hybrid DFT (HSE06) predicts that RaGeTeO6 (P-6c2) has a calculated electronic band gap of 4.68 eV. DFT (r2SCAN) predicts that OsYLi4O6 (C2) has a spin-orbit-corrected cohesive energy E_coh of 5.16 eV per atom. hybrid DFT (HSE06) gives Be hopping between interstitial positions in tetragonal TiSrO3 (2+ charge state) an energy barrier for three-dimensional migration of 1.30 eV. DFT (r2SCAN) predicts that Rh5Pt6Zn (Immm) has a NN Rh–Rh separation of 2.71 Å, a Pt–Zn nearest-neighbor distance of 2.72 Å and a Rh–Pt nearest-neighbor distance of 2.72 Å. r2SCAN with HSE06 band edges gives K_Ba in ScBa2O3F (I4mm) (site 2a at 0 0 0) (remark: further charges may be stable) a number of unpaired electrons (q = 0) of 1 and a number of unpaired electrons (q = -1) of 0.00. r2SCAN with spin–orbit coupling gives FePt9Zn2 (P4/mmm) a magnetic anisotropy constant K of 0.75 MJ/m³ and an E_MAE of 0.83 meV per magnetic atom. DFT (r2SCAN) gives Sc2ZnIn (Fm-3m) a reflectance at 450 nm of 48 %, a reflectance at 550 nm of 53 %, a reflectance at 633 nm of 55 % and a reflectance at 650 nm of 56 %. r2SCAN+rVV10 gives the tetragonal V3B2 (100)/cubic SnF3 (110) interface a minimum distance across the interface d_min of 1.85 Å and a potential step due to the interface dipole of -1.19 eV. DFT-PBEsol gives Ca2SiTeSe3 (Amm2) a formation energy of -1.10 eV per atom. DFT (r2SCAN) gives the (10-10) facet of Co3Ta2Si (P63/mmc) a surface energy σ of 2.83 J/m2. r2SCAN+U gives Ti3O5 (P1) an elastic modulus c44 of 76.4 GPa, an elastic modulus c55 of 71.1 GPa, an elastic modulus c66 of 34.3 GPa, an elastic modulus c14 of -11.2 GPa, an elastic modulus c15 of 5.2 GPa and an elastic modulus c16 of -3.0 GPa. DFT (r2SCAN) predicts that SnZn5Y2 (Cmcm) has a hyperbolic bandwidth of 0.00 eV and an absorptive part ε_2 of the interband dielectric function averaged from 800 to 2500 nm of 38. hybrid DFT (HSE06) gives Cu_Ba in tetragonal TiBaO3 (P4mm) (remark: By its imaginary polar vibration the perfect crystal would distort at 0 K, and these numbers are for the undistorted form) a photoluminescence linewidth at 300 K for recombination of a conduction-band electron with the defect in charge state +1 of 0.74 eV. DFT (r2SCAN) gives Zn16PdZr2 (R3m) an EFG tensor eigenvalue V_zz for Pd of -1.64 ×10²¹ V/m², an asymmetry parameter of the electric field gradient at Pd of 0.00, an abs(C_Q) for Pd of 26.2 MHz and a Pd NQR frequency ν_NQR (highest line) of 7.85 MHz. DFT (r2SCAN) predicts that AgMg2P2O8 (P-1) has a modulus of elasticity in shear of 46 GPa and an elastic modulus (E) of 116 GPa. DFT (LDA) gives the (110) facet of Al2ScLa (P4/mmm) (7.5 Å film) (remark: doubtful: it includes the strain energy of another functional's geometry) a surface energy σ of 1.26 J/m2.